BaCa2In6O12 (P-6) by r²SCAN → hull distance 0.0 meV/atom, cohesive energy of the solid 4.84 eV/atom, crystallographic density D_x 6.60 g/cm^3
Sr2Rh5B4 (Fmmm, orthorhombic) by r²SCAN → shear elastic modulus 87 GPa, elastic modulus 221 GPa
Cu2CdGeTe4(001)/MgSe2(100) junction by r2SCAN+rVV10 → work of separation W_sep 0.65 J m⁻², closest atomic contact across the interface 2.37 Å, potential step due to the interface dipole -0.24 eV
HgCdO2 (R-3m), holes by HSE06+SOC → thermopower at 300 K for a doping level of 1e+18 cm⁻³ 728 μV K⁻¹, thermopower at 300 K for a doping level of 1e+19 cm⁻³ 530 μV K⁻¹, thermopower at 300 K for a doping level of 1e+20 cm⁻³ 334 μV K⁻¹, thermopower at 300 K for a doping level of 1e+21 cm⁻³ 150 μV K⁻¹